Computed values

We ran PBEsol+DMFT on Ni5In [P-62m, hexagonal] and found that its electronic heat capacity coefficient γ is 59.742 mJ/(mol K²).
We ran r2SCAN, harmonic, at constant volume on Lu2PbS4 [Pnma, orthorhombic] (element: Pb) and found that its harmonic heat capacity at 298 K by r2SCAN is 163.1 J/(mol K).
When Ni2PdGa2 [P4/mbm] is calculated with r²SCAN, the energy above hull is 83 meV/atom, the cohesive energy is 4.20 eV/atom, the states at Fermi level is 0.47 per eV per atom, the unenhanced Sommerfeld coefficient is 5.60 mJ/(mol K²) and the density is 9.40 g/cm³.
When V4Sc2Ge3C3 [C2/c, monoclinic] is calculated with r²SCAN, the energy above hull is 54 meV/atom, the cohesive energy is 5.74 eV/atom, the states at Fermi level is 0.58 per eV per atom, the unenhanced Sommerfeld coefficient is 16.3 mJ/(mol K²) and the density is 5.83 g/cm³.
When ZnCo6Ti5 [Immm, orthorhombic] is calculated with r²SCAN, the energy above hull is 2 meV/atom, the cohesive energy is 4.81 eV/atom, the states at Fermi level is 0.33 per eV per atom, the unenhanced Sommerfeld coefficient is 9.4 mJ/(mol K²) and the density is 7.03 g/cm³.
When Pb3GaMn4 [R3, rhombohedral] (on the lattice of Mn4GaGe3) is calculated with PBEsol+DMFT, the electronic heat capacity coefficient γ is 110.16 mJ/(mol K²).
When AgCoEr [Imma, orthorhombic] (on the lattice of ErCoZn) is calculated with PBEsol+DMFT, the electronic heat capacity coefficient γ is 7.791 mJ/(mol K²).
We ran r²SCAN on Ru2La5Ge [I4/mcm, tetragonal] and found that its energy above hull is 40 meV/atom, its cohesive energy is 4.99 eV/atom, its states at Fermi level is 0.93 per eV per atom, its unenhanced Sommerfeld coefficient is 17.52 mJ/(mol K²) and its density is 7.45 g/cm³.